Computed values

formula & symmetry & system & theory & remark & result & experimental value \\
\hline
Ge2Pd2Y & I4/mmm & (101)-oriented surface, top layer half a layer of Y, then Pd & DFT (r2SCAN) & - & surface energy 1.3 J/m^2 & - \\
BaSrLaBiO6 & Pc & - & DFT (r2SCAN) & - & electric field gradient (EFG) Vzz at barium nuclei -10.5 ×10²¹ V/m²; asymmetry parameter of the electric field gradient at Ba 0.45; abs(CQ) for Ba 60.0 MHz; highest Ba NQR frequency 31.0 MHz; electric field gradient (EFG) Vzz at strontium nuclei -2.68 ×10²¹ V/m²; asymmetry parameter of the electric field gradient at Sr 0.90 & - \\
CaGa2Rh2 & P4/nmm & - & DFT (r2SCAN) & - & ε2 at 0.5 eV excluding the intraband (Drude) term 84; ε2 at 0.75 eV excluding the intraband (Drude) term 59; ε2 at 1 eV excluding the intraband (Drude) term 36; ε2 at 1.25 eV excluding the intraband (Drude) term 30; ε2 at 1.5 eV excluding the intraband (Drude) term 26; ε2 at 2 eV excluding the intraband (Drude) term 17 & - \\
RbMnAsCl6 & P312 & - & r2SCAN+U+rVV10 & - & electron effective mass in the ab plane 2.4 mₑ; electron m* (∥ c) 1.7 mₑ & - \\
Co2NiPt & Amm2 & under biaxial strain of -1.5% in the (100) plane & DFT (PBEsol) & doubtful & elastic strain energy 8.803 meV/atom; average in-plane normal stress (+ tensile, − compressive) -7.342 GPa & - \\
calcite calcium carbonate & - & under biaxial strain of +0.75% in the (10-10) plane & G0W0+BSE & - & lowest direct exciton binding energy 3.098 eV; lowest dipole-allowed exciton energy 7.300 eV; 589 nm refractive index with excitonic contributions included 1.641 & unstrained CaCO3 (R-3c): refractive index 1.59 (powder, mean index) \\
C18H32Cl2N12O4Zn & P-1 & - & r2SCAN+rVV10 & - & shear modulus 3.9 GPa; elastic modulus 10.6 GPa; transverse contraction ratio 0.36; mass density 1.55 g cm⁻³; inverse volume compressibility 12.1 GPa; universal elastic anisotropy index 3.3 & - \\
Ni2In contact on GaN(10-10) & - & - & r2SCAN with HSE06 band edges & this method failed its lab check & Schottky barrier Φn 1.53 eV; Schottky barrier Φp 1.62 eV & - \\